DFT results

Q: What does r²SCAN+rVV10 give for the Cu₂SnTe₃(121) [Imm2]/Mo₅Si₃(101) [I4/mcm] interface?
A: The ideal work of separation (W_sep) is 2.48 J/m2, the shortest distance across the interface is 2.51 Å and the Φ(Cu₂SnTe₃) − Φ(Mo₅Si₃) is 0.562 eV.

Task: estimate the HSE06 hybrid DFT result for In(TeO3)Cl (space group P21/c).
Answer: calculated minimum vertical gap between the valence and conduction bands 4.51 eV, calculated band gap with SOC 4.38 eV and calculated spin-orbit-corrected direct band-gap energy 4.45 eV

Q: What does r2SCAN meta-GGA give for Ti₂ZnO (space group Cmcm)?
A: The formation enthalpy is -1.5 eV per atom.

Task: estimate the HSE06+SOC result for conduction electrons in gallium monotelluride (space group R3m).
Answer: S at carrier concentration 1e+18 cm⁻³ and T = 300 K -435 uV/K, S at carrier concentration 1e+19 cm⁻³ and T = 300 K -242 uV/K, S at carrier concentration 1e+20 cm⁻³ and T = 300 K -84 uV/K and S at carrier concentration 1e+21 cm⁻³ and T = 300 K -31 uV/K

Q: What does r2SCAN meta-GGA give for Hf₄SnC₂S (space group P6̄m2)?
A: The hafnium 5d density of states at the Fermi energy per eV per hafnium atom is 0.48, the tin 5s density of states at the Fermi energy per eV per tin atom is 0.052, the tin 5p density of states at the Fermi energy per eV per tin atom is 0.36, the carbon 2p density of states at the Fermi energy per eV per carbon atom is 0.070 and the sulfur 3p density of states at the Fermi energy per eV per sulfur atom is 0.043.

Task: estimate the r2SCAN meta-GGA result for V₃SbO₉ (space group Cc).
Answer: valence-band separation E_v1 − E_v2 0.00 eV

Task: estimate the PBE+U result for beta-manganous sulfide (space group F4̄3m).
Answer: a-axis length 5.694 Å
In experiments on MnS (F-43m), a = 5.611 Å (zincblende).

Q: What does r2SCAN meta-GGA give for TlCeNbO₅ (space group C2/c)?
A: The Nb quadrupolar coupling constant C_Q (absolute value) is 8.37 MHz and the highest Nb NQR frequency is 1.39 MHz.

Q: What does v2-sregTM give for Fe5Si (space group P-3m1) (+1% biaxial strain in the (0001) plane, other dimensions held)?
A: The magnetization M is 1.6 μB/atom.

Task: estimate the r2SCAN meta-GGA result for K₂Li₂SnTe₄ (space group Fmm2) (+1.2% isotropic strain within the (001) plane).
Answer: maximum first-shell bond length around tin 2.787 Å and strain perpendicular to the (001) plane -0.378 %

Q: What does r²SCAN+SOC give for RbBeCl₃ (space group C2/m)?
A: The spin splitting of the valence band is 0.00 meV, the valence-band spin-splitting constant is 0.00 eV Å, the SOC-induced conduction-band spin splitting is 0.00 meV and the conduction-band spin-splitting coefficient α is 0.00 eV Å.

Q: What does r2SCAN meta-GGA give for Nb₆MoW₃ (space group Amm2)?
A: The softest optical mode frequency at q = 0 (negative if unstable) is 85.23 cm^-1.

Q: What does r2SCAN meta-GGA give for Sc₆AuBi₂ (space group P6̄2m)?
A: The calculated band gap is 0.0 eV.

Task: estimate the r2SCAN meta-GGA result for LaScCu₂Si₂ (space group P3̄m1).
Answer: mass per unit volume 5.53 g cm⁻³, energy above the lowest-energy combination of other phases -10 meV atom⁻¹, cohesion energy 4.87 eV per atom and total density of states (TDOS) at E_F 0.34 per eV per atom

Task: estimate the r2SCAN meta-GGA result for Ba₂Fe₂As₂N (space group C2/m).
Answer: largest local spin moment inside an integration sphere 2.76 Bohr magnetons

Q: What does r²SCAN with HSE06 band edges give for Mg vacancy in MgSiO3 (space group Pbca) (site 8c at 0.14 0.12 0.51)?
A: The number of unpaired electrons in the +2 charge state is 2, the number of unpaired electrons in the 0 charge state is 2, the number of unpaired electrons in the -1 charge state is 1 and the number of unpaired electrons in the -2 charge state is 0.00.